DFT results

According to PET-OMAD-S (machine-learned potential), Al2PAs [P3m1] has a volume of the unit cell of 86.55 Å³ and a number of formula units Z of 1. According to DFT-PBEsol, Mg2CdZnS3Te [Pm] has a volume of the unit cell (8 atoms) of 195.3 Å³ and a volume per atom of 24.41 Å³. According to DFT-r2SCAN, MgMnAu3Sn [R3m] (remark: not the ground state) has a volume of the unit cell (hexagonal axes) of 350.6 Å³, a number of formula units Z of 3 and a volume per atom of 19.48 Å³. At the DFT-PBE level, CaB6 [Pm-3m] shows a volume of the unit cell (Z = 1) of 71.33 Å³. At the HSEsol level, AlNb2MoW2 [C2/m] shows a volume of the unit cell (Z = 4) of 381.7 Å³. At the rev-vdW-DF2 level, CsRbNaScF6 [P4/nmm] shows a volume of the unit cell (20 atoms) of 337.9 Å³. According to DFT-r2SCAN, BaAuSi [P-6m2] has a volume of the unit cell of 81.66 Å³, a number of formula units Z of 1 and a volume per atom of 27.22 Å³. According to DFT-r2SCAN, brannerite-type CdV2O6 [C2/m] has a volume of the unit cell of 214.6 Å³ and a number of atoms in the cell of 18. According to DFT-r2SCAN, KMg4Sb3 [R-3m] has a volume of the unit cell (hexagonal axes, 24 atoms) of 731.7 Å³. At the DFT-r2SCAN level, YBi3O6 [Pa-3] shows a volume of the unit cell (Z = 8) of 1366 Å³. At the r²SCAN+rVV10 level, Na3DyCl6 [P21/c] shows a volume of the unit cell (20 atoms) of 485.0 Å³. At the r²SCAN+rVV10 level, TaO2(NO3) [C2/c] shows a volume of the unit cell of 338.0 Å³, a number of atoms in the cell of 28 and a volume per atom of 12.07 Å³. According to rev-vdW-DF2, Hf2SnS2Se4 [Cm] has a volume of the unit cell (18 atoms) of 437.5 Å³. According to BEEF-vdW, C12H6Se6 [C2/c] has a volume of the unit cell of 1673 Å³ and a number of formula units Z of 4. According to PET-OMat-S (machine-learned potential), In2BrI [C2/m] has a volume of the unit cell of 589.9 Å³ and a number of formula units Z of 4. At the r²SCAN+D3(BJ) level, ZrPtSSe3 [Pm] shows a volume of the unit cell (6 atoms) of 134.6 Å³. According to DFT-PBEsol, In2AlP3 [P3m1] has a volume of the unit cell of 141.9 Å³ and a number of atoms in the cell of 6. At the DFT-r2SCAN level, Na2Tl3MnO4 [P1] shows a volume of the unit cell of 187.1 Å³ and a number of formula units Z of 1. According to PET-OMat-S (machine-learned potential), Nb2RuAg3 [P63/mmc] has a volume of the unit cell of 209.5 Å³ and a number of atoms in the cell of 12. At the DFT-r2SCAN level, Rb5Ca2As3 [I4/mmm] shows a volume of the unit cell (20 atoms) of 723.9 Å³ and a volume per atom of 36.19 Å³. According to DFT-r2SCAN, NiAs-type PtPb has a volume of the unit cell of 89.58 Å³ and a number of atoms in the cell of 4. At the DFT-r2SCAN level, Cs2AlF7 [P4/mmm] shows a volume of the unit cell (10 atoms) of 169.3 Å³. At the r²SCAN+D4 level, ringwoodite (Mg2SiO4) shows a volume of the unit cell of 520.2 Å³ and a number of formula units Z of 8. According to DFT-r2SCAN, CuCr2N3 [R-3m] has a volume of the unit cell (hexagonal axes) of 179.1 Å³ and a number of formula units Z of 3.